DFT results

Task: estimate the r2SCAN meta-GGA result for Sr$_3$AgGa$_3$ (No. 12).
Answer: N(E$_F$) 0.71 per eV per atom

Q: What does r2SCAN meta-GGA give for La$_3$CoIn$_3$Ge$_2$ (No. 189)?
A: The N(E$_F$) is 0.32 per eV per atom.

Q: What does r²SCAN+rVV10 give for TiV2Se4S2 (P3m1)?
A: The N(E$_F$) is 0.14 per eV per atom.

Q: What does r2SCAN meta-GGA give for Pd$_4$ZnAl$_3$ (No. 166)?
A: The N(E$_F$) is 0.33 per eV per atom.

Task: estimate the r2SCAN meta-GGA result for LuMn6Sn6 (P6/mmm).
Answer: N(E$_F$) 0.51 per eV per atom

Q: What does r²SCAN+U+rVV10 give for Cs3CrCl7 (P21/c)?
A: The N(E$_F$) is 0.53 per eV per atom.

Q: What does r2SCAN meta-GGA give for LaSc$_2$Au$_3$ (No. 123)?
A: The N(E$_F$) is 0.66 per eV per atom.

Q: What does r2SCAN meta-GGA give for CuAuSn$_3$ (No. 2)?
A: The N(E$_F$) is 0.41 per eV per atom.